First-principles data

Li4OBr2 (I4/mmm, #139)
functional: r2SCAN
conventional cell volume: 208.7 Å³
number of atoms in the cell: 14
volume per atom: 14.91 Å³

CuAu-type NbIr
functional: r²SCAN+D3
volume of the conventional unit cell (Z = 1): 31.26 Å³